With PBEsol+DMFT, we obtain for MnFe₂Co₃Si₆ (C2/m, no. 12) a Sommerfeld coefficient γ of 35.50 mJ/(mol K²).
With DFT-r2SCAN, we obtain for Ca₂Pd₇In₁₂ (P6̄, no. 174) a ΔE_hull of 63 meV atom⁻¹, a cohesive energy Ec of 3.48 eV/atom, a N(EF) of 0.34 per eV per atom, a γ_band of 17.0 mJ/(mol K²) and a crystallographic density Dx of 8.22 g/cm³.
Calculations on La₂Mg₄IrCu (Amm2, no. 38) with DFT-r2SCAN yield a ΔE_hull of 0.0 meV atom⁻¹, a cohesive energy Ec of 3.56 eV/atom, a N(EF) of 0.49 per eV per atom, a γ_band of 9.28 mJ/(mol K²), a crystallographic density Dx of 5.67 g/cm³ and a ΔEf with SOC of -0.335 eV/atom.
With DFT-r2SCAN, we obtain for β-Ti₃Au (Pm3̄n, no. 223) a heat capacity at constant pressure (T = 300 K) of 97.2 J/(mol K), a specific heat (300 K) of 0.285 kJ/(kg K) and an electronic heat capacity of 2.4 J/(mol K).